Calculated properties

## tenorite (cupric oxide)
r2SCAN+U results
energy lowering from the most stable collinear to a spiral spin structure: 0.0 meV per magnetic atom
canting angle from collinear alignment of the spin spiral's closest spins that rotate relative to each other: 0.00 degrees
turn angle per unit length of the magnetic spiral: 0 ° per nm